| crystal | space group | method | bulk modulus [GPa] |
|---|---|---|---|
| BaSn(AsO4)2 | P-3 | r²SCAN | 47 |